First-principles data

At the PBEsol level, CrPb₂ (P6₄22, hexagonal) shows a unit-cell volume of 220.9 Å³ and a number of formula units Z of 3.
According to PBEsol, SrLaPSe (R3m) has a volume of the conventional unit cell (hexagonal axes) of 340.7 Å³ and a number of atoms in the cell of 12.
According to SevenNet-0+D3(BJ) (machine-learned potential), Li₃AlAs₂Mo₂O₁₄ (P1̄, triclinic) has a unit cell volume of 248.3 Å³ and a number of atoms in the cell of 22.
According to r2SCAN+rVV10, KYTe2 (R-3m) has a volume of the unit cell (hexagonal axes) of 419.4 Å³, a number of atoms in the cell of 12 and a volume per atom of 34.95 Å³.
According to r2SCAN, Ga₈O₁₁ (C2/m, monoclinic) has a unit cell volume (152 atoms) of 1658 Å³.
According to PBE, wurtzite InAs has a unit-cell volume of 119.5 Å³, a number of formula units Z of 2 and a volume per atom of 29.87 Å³.
According to r2SCAN, AgSnF₈ (C2/m, monoclinic) has a volume of the conventional unit cell of 273.8 Å³ and a number of atoms in the cell of 20.
At the r2SCAN+rVV10 level, Fe₂TaTe₃ (P2₁/m, monoclinic) shows a volume of the conventional unit cell (12 atoms) of 286.3 Å³.
According to r2SCAN+rVV10, NaHg₂O₂I (P6₂22, hexagonal) has a conventional cell volume of 381.1 Å³, a number of formula units Z of 3 and a volume per atom of 21.17 Å³.
According to PBEsol, Cr₃B₄ (Immm, orthorhombic) has a unit-cell volume of 108.9 Å³ and a number of atoms in the cell of 14.
According to r2SCAN+U+rVV10, VF₂ (Pbcn, orthorhombic) has a volume of the unit cell of 292.3 Å³ and a number of atoms in the cell of 24.
At the PET-OMat-S (machine-learned potential) level, RuIn₃ (P4₂/mnm, tetragonal) shows a unit cell volume (Z = 4) of 369.7 Å³.
At the PBEsol level, Hg₂Zn₃Se₂STe₂ (Cm, monoclinic) shows a unit cell volume of 524.1 Å³ and a number of formula units Z of 2.
According to MACE-MPA-0 (machine-learned potential), Nb₃Ru₅Ir₄ (Pmmm, orthorhombic) has a unit cell volume (Z = 1) of 181.9 Å³.
At the r2SCAN+rVV10 level, La₂GeI₂ (R3̄m, rhombohedral) shows a cell volume (hexagonal axes, Z = 3) of 563.5 Å³.
At the r2SCAN level, BaMo4As2 (Cmmm) shows a volume of the conventional unit cell (Z = 2) of 279.9 Å³.
According to r2SCAN, Rh₂NiZn₃ (P4/mmm, tetragonal) has a volume of the conventional unit cell of 76.74 Å³, a number of atoms in the cell of 6 and a volume per atom of 12.79 Å³.
At the HSE06 level, Tl4(TeO3)3 (R3) shows a cell volume V (hexagonal axes) of 1016 Å³ and a number of formula units Z of 3.
At the r2SCAN level, K3Cu3P2 (R-3m) shows a volume of the unit cell (hexagonal axes) of 554.3 Å³ and a number of atoms in the cell of 24.
At the PBEsol level, RbBe₃ZnPAs₂ (Pmm2, orthorhombic) shows a unit cell volume (Z = 1) of 143.9 Å³ and a volume per atom of 17.98 Å³.
According to HSE06, La₃YO₈ (Cm, monoclinic) has a unit cell volume (Z = 2) of 353.4 Å³.
At the rev-vdW-DF2 level, CuTe5 (Cmcm) shows a unit cell volume (Z = 4) of 697.4 Å³.
At the r2SCAN level, CsNdW₂O₈ (C2/c, monoclinic) shows a conventional cell volume of 690.2 Å³, a number of atoms in the cell of 48 and a volume per atom of 14.38 Å³.
At the PET-MAD-S 1.6 (machine-learned potential) level, CuPt-ordered GaAlAs2 (R3m) shows a conventional cell volume (hexagonal axes, 12 atoms) of 274.4 Å³ and a volume per atom of 22.86 Å³.
At the PBE level, Cu₃In₂ScO₆ (C2/m, monoclinic) shows a volume of the unit cell (24 atoms) of 336.3 Å³.
According to MACE-MPA-0 (machine-learned potential), RhCo₃ (Cmmm, orthorhombic) has a unit-cell volume (8 atoms) of 96.06 Å³ and a volume per atom of 12.01 Å³.
According to r2SCAN, ordered Hf₀.₇₅Zr₀.₂₅O₂ (P4̄m2, tetragonal) has a cell volume V of 132.3 Å³, a number of atoms in the cell of 12 and a volume per atom of 11.03 Å³.
According to r2SCAN, Mg₂La₃Sn (Cmmm, orthorhombic) has a cell volume V (Z = 2) of 374.2 Å³ and a volume per atom of 31.19 Å³.
According to MACE-MPA-0 (machine-learned potential), TiTaSi₂ (Pmm2, orthorhombic) has a volume of the unit cell (Z = 1) of 60.67 Å³.
At the optB88-vdW level, Li₂NbBiO₆ (R3, rhombohedral) shows a conventional cell volume (hexagonal axes, Z = 3) of 367.3 Å³.
At the PET-OMat-S (machine-learned potential) level, α-Zr (P6₃/mmc, hexagonal) shows a unit cell volume (2 atoms) of 46.80 Å³.
At the r2SCAN+D3(BJ) level, B₂NSb (Cmm2, orthorhombic) shows a volume of the unit cell (8 atoms) of 124.5 Å³.